Computed values

Compound  Space group  System  Functional  Remark  Result
Ca4O6Rh  R-3c  T = 300 K  DFT (r2SCAN)  -  phonon frequency at which cumulative κ_lat reaches 50% of the total 87 cm⁻¹; phonon frequency at which cumulative κ_lat reaches 90% of the total 234 cm⁻¹
Mo2Se8TaV  Pmm2  -  PBEsol+DMFT  -  largest long-lived d-shell local moment in the paramagnetic state 0.425 Bohr magnetons; largest instantaneous d-electron local moment 1.860 Bohr magnetons; quasiparticle mass enhancement 1.224
HfSbSe6Ti  P21/m  -  r2SCAN+rVV10  the magnetic order is undecided  magnetization M 0.01 Bohr magnetons per atom
(10-10) CuGa2Ti6 surface  P-62m  film 12.6 angstroms in thickness  DFT-PBEsol  -  near-Fermi-level density of states (DOS, window half-width ≈ 0.2 eV) 1.340 states/eV per atom
CeNa2Te4Th  P2/m  -  hybrid DFT (HSE06)  -  computed band gap 0.00 eV
MnRb2Te2  Ibam  -  r2SCAN+rVV10  -  average net Bader charge per Rb atom 0.78 e; average net Bader charge per Mn atom 0.89 e; average net Bader charge per Te atom -1.22 e
AuGaSe2  P42/m  -  DFT-PBEsol  -  lowest zone-centre optic mode frequency (negative when imaginary) 41.60 cm⁻¹; average high-frequency dielectric constant 5.843; direction-averaged n(0) 2.417; extraordinary minus ordinary refractive index 0.197
C3N3Y2Zr4  P21/m  -  DFT (r2SCAN)  -  magnetization M 0.00 Bohr magnetons per atom